Computed values

At the DFT-r2SCAN level, U2Sn2S7 (Imm2, no. 44) shows a distance to the next valence band of its spin of 0.02 eV.
According to DFT-HSE06, ZrRu4Si2 (Pnma, no. 62) has a calculated band gap of 0.1 eV.